Simulation summary

Formula & Symmetry & System & Theory & Remark & Result & experiment \\
\hline
GdCuO$_{2}$ & No. 166 & - & r2SCAN meta-GGA & - & ρ 6.56 g/cc; energy above the lowest-energy combination of other phases 22 meV per atom; atomization energy per atom 5.90 eV per atom & - \\
La3Ni4 & Cmcm & - & r2SCAN meta-GGA & - & ρ 7.71 g/cc; energy above the lowest-energy combination of other phases 5 meV per atom; atomization energy per atom 4.61 eV per atom; N(E$_{F}$) 0.70 per eV per atom & - \\
a-Ge$_{39}$Sn$_{8}$Te$_{53}$ & - & - & r2SCAN+rVV10 & a learned potential made the glass & mass density 5.613 g/cc; Young's modulus (Y) 29.404 GPa; ⟨CN⟩ 2.930; bond length averaged over all bonds 2.750 angstrom; ΔE$_{form}$ 0.020 eV per atom & - \\
LuScPd & No. 141 & - & r2SCAN meta-GGA & - & ρ 8.49 g/cc; energy above the lowest-energy combination of other phases 8 meV per atom; atomization energy per atom 4.81 eV per atom; N(E$_{F}$) 0.55 per eV per atom & - \\
MnCoPd$_{6}$ & No. 123 & - & r2SCAN meta-GGA & - & ρ 10.8 g/cc & - \\
Cs$_{3}$Ag$_{2}$F$_{6}$ & No. 15 & - & r2SCAN+rVV10 & - & ρ 5.38 g/cc; energy above the lowest-energy combination of other phases 28 meV per atom; atomization energy per atom 3.51 eV per atom & - \\
TaN & No. 221 & - & r2SCAN meta-GGA & - & ρ 12.79 g/cc; average nearest-neighbour interatomic distance 2.117 angstrom; lattice constant a 4.235 angstrom; average distance from the Ta site to its 4 nearest neighbors 2.117 angstrom & TaN (hexagonal, P-62m): density = 14.36 g/cm³ (theoretical density) \\
Zr2Re & Cmcm & no spin & r2SCAN meta-GGA & - & ρ 10.33 g/cc; atomization energy per atom 6.51 eV per atom; N(E$_{F}$) 0.611 per eV per atom & - \\
Tm$_{2}$BeO$_{4}$ & No. 62 & - & r2SCAN meta-GGA & - & ρ 7.90 g/cc; energy above the lowest-energy combination of other phases 35 meV per atom & - \\
Ba$_{2}$BiAlO$_{6}$ & No. 225 & - & r2SCAN meta-GGA & - & ρ 7.50 g/cc; energy above the lowest-energy combination of other phases 27 meV per atom; atomization energy per atom 5.15 eV per atom & - \\
Nb$_{2}$Pt$_{2}$Se$_{5}$Te$_{3}$ & No. 156 & - & rVV10 & - & ρ 7.590 g/cc; average nearest-neighbour interatomic distance 2.676 angstrom; lattice constant a 3.774 angstrom; c-axis lattice parameter 24.01 angstrom; average distance from the Nb site to its 6 nearest neighbors 2.767 angstrom & - \\
NaSrAuHgAs2 & P21/m & - & r2SCAN+rVV10 & - & ρ 7.66 g/cc; energy above the lowest-energy combination of other phases 20 meV per atom; atomization energy per atom 2.97 eV per atom; N(E$_{F}$) 0.03 per eV per atom & - \\
Ba$_{3}$CaRuO$_{6}$ & No. 167 & - & r2SCAN meta-GGA & - & ρ 6.05 g/cc & - \\
AgGaTeS & No. 9 & - & r2SCAN meta-GGA & - & ρ 5.43 g/cc; energy above the lowest-energy combination of other phases 29 meV per atom; atomization energy per atom 3.19 eV per atom & - \\
amorphous Si72Al15Zr13 oxynitride with 54% N & - & - & r2SCAN+rVV10 & a learned potential made the glass & mass density 3.264 g/cc; Young's modulus (Y) 177.761 GPa; avg. CN of cations 4.288; bond length averaged over all bonds 1.803 angstrom; ΔE$_{form}$ -1.982 eV per atom & - \\
Au$_{3}$Ge & No. 59 & - & r2SCAN meta-GGA & - & ρ 14.8 g/cc & - \\
MnScO$_{3}$ & No. 2 & - & r2SCAN+U & - & ρ 4.43 g/cc & MnScO3 (P63cm): density = 4350 kg/m³ \\
Ga$_{4}$SnGeS$_{2}$ & No. 82 & - & r2SCAN meta-GGA & - & ρ 4.71 g/cc; energy above the lowest-energy combination of other phases 73 meV per atom; atomization energy per atom 3.35 eV per atom & - \\
TiNbRu$_{2}$ & No. 65 & - & r2SCAN meta-GGA & - & ρ 9.44 g/cc; atomization energy per atom 6.46 eV per atom; N(E$_{F}$) 0.803 per eV per atom & - \\
Ti$_{4}$O$_{3}$N & No. 221 & - & r2SCAN meta-GGA & - & ρ 5.44 g/cc; energy above the lowest-energy combination of other phases 206 meV per atom; atomization energy per atom 6.38 eV per atom; N(E$_{F}$) 0.58 per eV per atom & - \\
BaTi$_{5}$O$_{11}$ & No. 14 & - & r2SCAN+rVV10 & - & ρ 4.60 g/cc; energy above the lowest-energy combination of other phases 2 meV per atom; atomization energy per atom 6.85 eV per atom & density = 4.58 g/cm³ (monoclinic, X-ray density, X-ray diffraction) \\
BaZn & No. 63 & - & r2SCAN meta-GGA & - & ρ 4.83 g/cc & - \\
Y2Pt2Au & Immm & - & r2SCAN meta-GGA & - & ρ 11.95 g/cc; average nearest-neighbour interatomic distance 2.809 angstrom; lattice constant a 4.159 angstrom; unit-cell parameter b 6.512 angstrom; c-axis lattice parameter 7.847 angstrom; average distance from the Au site to its 4 nearest neighbors 2.831 angstrom & - \\
Ta$_{2}$NbW$_{2}$Si$_{4}$ & No. 12 & - & r2SCAN meta-GGA & - & ρ 11.02 g/cc; average nearest-neighbour interatomic distance 2.592 angstrom; lattice constant a 13.65 angstrom; unit-cell parameter b 3.377 angstrom; c-axis lattice parameter 6.584 angstrom; lattice parameter β (conventional cell) 111.9 deg & - \\